r2SCAN meta-GGA gives rhombohedral Ca3Hf3MoN8 (R-3m, No. 166) an electron density of states mass of 0.40 m_e, an effective density of conduction states at 300 K of 6.3e+18 per cm³, a distance to the next conduction band of 0.37 eV, a hole mass of 0.51 m_e, a hole density of states mass of 0.98 m_e and an effective density of valence states at 300 K of 2.4e+19 per cm³.
r²SCAN+rVV10 predicts that orthorhombic C5H13NO (P2_12_12_1, No. 19) has an electron density of states mass of 4.9 m_e, an effective density of conduction states at 300 K of 2.7e+20 per cm³, a distance to the next conduction band of 0.00 eV, a hole mass of 19 m_e, a hole density of states mass of 19 m_e and an effective density of valence states at 300 K of 2.1e+21 per cm³.
r²SCAN+rVV10 gives tetragonal C12H16AgBF4N4O2 (P-4, No. 81) an electron density of states mass of 10 m_e, an effective density of conduction states at 300 K of 8.2e+20 per cm³, a distance to the next conduction band of 0.00 eV, a hole mass of 5.8 m_e, a hole density of states mass of 11 m_e and an effective density of valence states at 300 K of 9.7e+20 per cm³.
r2SCAN meta-GGA gives monoclinic CsRbAuF6 (Cm, No. 8) an electron density of states mass of 12 m_e, an effective density of conduction states at 300 K of 1e+21 per cm³, a distance to the next conduction band of its spin of 0.04 eV, a hole density of states mass of 24 m_e, an effective density of valence states at 300 K of 3e+21 per cm³ and a distance to the next valence band of its spin of 1.28 eV.
r2SCAN meta-GGA predicts that tetragonal AlPO4 (I-4, No. 82) has an electron density of states mass of 0.56 m_e, an effective density of conduction states at 300 K of 1.1e+19 per cm³, a distance to the next conduction band of 3.13 eV, a hole mass of 5.9 m_e, a hole density of states mass of 8.8 m_e and an effective density of valence states at 300 K of 6.6e+20 per cm³.
r2SCAN meta-GGA predicts that Na2HfS3 (C2/m) has an electron density of states mass of 0.84 m_e, an effective density of conduction states at 300 K of 1.9e+19 per cm³, a distance to the next conduction band of 0.27 eV, a hole mass of 0.97 m_e, a hole density of states mass of 1.5 m_e and an effective density of valence states at 300 K of 4.7e+19 per cm³.
r²SCAN+U predicts that cubic Ba2NiUO6 (Fm-3m, No. 225) has an electron density of states mass of 35 m_e, an effective density of conduction states at 300 K of 5.3e+21 per cm³, a distance to the next conduction band of its spin of 0.74 eV, a distance to the conduction bottom of the other spin of 0.16 eV, a hole mass of 1.5 m_e and a hole density of states mass of 7.0 m_e.
r²SCAN+rVV10 gives monoclinic K3YAc2S6 (C2/m, No. 12) an electron density of states mass of 1.2 m_e, an effective density of conduction states at 300 K of 3.2e+19 per cm³, a distance to the next conduction band of 0.33 eV, a hole mass of 2.0 m_e, a hole density of states mass of 3.1 m_e and an effective density of valence states at 300 K of 1.4e+20 per cm³.
r2SCAN meta-GGA gives monoclinic Na2Mn3PuS6 (C2/m, No. 12) an electron density of states mass of 6.8 m_e, an effective density of conduction states at 300 K of 4.5e+20 per cm³, a distance to the next conduction band of its spin of 0.20 eV, a hole mass of 2.3 m_e, a hole density of states mass of 4.8 m_e and an effective density of valence states at 300 K of 2.6e+20 per cm³.
r²SCAN+rVV10 gives monoclinic C11H13BrN2O (P2_1, No. 4) an electron density of states mass of 12 m_e, an effective density of conduction states at 300 K of 9.9e+20 per cm³, a distance to the next conduction band of 0.00 eV, a hole mass of 24 m_e, a hole density of states mass of 18 m_e and an effective density of valence states at 300 K of 1.9e+21 per cm³.
r²SCAN+rVV10 gives tetragonal Cs2RbPb2Cl7 (I4/mmm, No. 139) an electron density of states mass of 0.96 m_e, an effective density of conduction states at 300 K of 2.3e+19 per cm³, a distance to the next conduction band of 0.00 eV, a hole mass of 0.41 m_e, a hole density of states mass of 0.86 m_e and an effective density of valence states at 300 K of 2e+19 per cm³.
r²SCAN+rVV10 gives C15H13ClO4 (P-1) an electron density of states mass of 4.7 m_e, an effective density of conduction states at 300 K of 2.6e+20 per cm³, a distance to the next conduction band of 0.13 eV, a hole mass of 20 m_e, a hole density of states mass of 10 m_e and an effective density of valence states at 300 K of 8e+20 per cm³.
r²SCAN+rVV10 gives monoclinic C14H12Br2HgN2O4 (C2/c, No. 15) an electron density of states mass of 2.2 m_e, an effective density of conduction states at 300 K of 8e+19 per cm³, a distance to the next conduction band of 0.00 eV, a hole mass of 5.4 m_e, a hole density of states mass of 7.1 m_e and an effective density of valence states at 300 K of 4.8e+20 per cm³.
r²SCAN+U predicts that Li2NiMn3O8 (P4332) has an electron density of states mass of 1.6 m_e, an effective density of conduction states at 300 K of 5.2e+19 per cm³, a distance to the next conduction band of its spin of 0.00 eV, a distance to the conduction bottom of the other spin of 0.68 eV, a hole mass of 16 m_e and a hole density of states mass of 19 m_e.
r²SCAN+rVV10 gives tetragonal CuInSiSe4 (I-4, No. 82) an electron density of states mass of 0.22 m_e, an effective density of conduction states at 300 K of 2.5e+18 per cm³, a distance to the next conduction band of 1.21 eV, a hole mass of 1.0 m_e, a hole density of states mass of 1.8 m_e and an effective density of valence states at 300 K of 6.1e+19 per cm³.
r²SCAN+rVV10 predicts that orthorhombic Ba2MgBi2 (Cmc2_1, No. 36) has an electron density of states mass of 0.21 m_e, an effective density of conduction states at 300 K of 2.4e+18 per cm³, a distance to the next conduction band of 0.45 eV, a hole mass of 0.51 m_e, a hole density of states mass of 0.54 m_e and an effective density of valence states at 300 K of 1e+19 per cm³.